Calculated properties

[DFT (r2SCAN)] Ba3SiO5 in I4/mcm, (211) surface (remark: may be polar): surface energy = 0.98 J m⁻²